First-principles data

Task: estimate the r2SCAN result for HoAuAl in Pnma.
Answer: superconducting Tc at mu* = 0.10 in the absence of 4f moments 1.4 K and superconducting Tc at mu* = 0.16 in the absence of 4f moments 0.44 K

Task: estimate the r2SCAN result for hexagonal NdZn5 in P6/mmm.
Answer: superconducting Tc at mu* = 0.10 in the absence of 4f moments 1.5 K and superconducting Tc at mu* = 0.16 in the absence of 4f moments 0.46 K